First-principles data

r2SCAN+rVV10 and r2SCAN run on BiSiTe3 in P-31m finished: electron Frohlich coupling = 0.525, electron polaron binding = 7.9 meV, electron polaron mass = 0.27 m_e, hole Frohlich coupling = 1.00, hole polaron binding = 15 meV, hole polaron mass = 0.85 m_e
rVV10 run on TePI in P3m1 finished: volume = 30.6 Å³ per atom